Calculated properties

wurtzite InP | LDA | unit cell volume (Z = 2): 100.4 Å³
Ag3GeS4 (I-42m) | r²SCAN+rVV10 | cell volume (16 atoms): 352.0 Å³ | volume per atom: 22.00 Å³
CuAuYMg (F-43m) | PBEsol | unit-cell volume (Z = 4): 303.0 Å³
SrI4 (P-1) | r2SCAN | unit cell volume: 451.3 Å³ | number of formula units Z: 2
PbIn (Pm-3m) | PBEsol | conventional cell volume: 55.37 Å³ | number of formula units Z: 1 | volume per atom: 27.69 Å³
NbKTe2 (P-6m2) | PET-OMat-S (machine-learned potential) | unit-cell volume (4 atoms): 115.7 Å³
HgZr4 (C2/m) | PET-OMat-S (machine-learned potential) | volume of the conventional unit cell (Z = 2): 228.0 Å³
PbAg3Li3Br8 (R-3m) | r²SCAN+rVV10 | unit cell volume (hexagonal axes, Z = 3): 1096 Å³
Fr2NiH4 (I4/mmm) | PET-MAD-S 1.6 (machine-learned potential) | unit cell volume: 355.1 Å³ | number of atoms in the cell: 14
Nb2HfCaB8 (Immm) | r²SCAN+SOC | volume of the conventional unit cell: 237.2 Å³ | number of formula units Z: 2
Cd4Se2STe (Pmm2) | PBE | unit cell volume: 242.3 Å³ | number of formula units Z: 1
L10 PtNi | PBEsol | unit cell volume: 25.65 Å³ | number of atoms in the cell: 2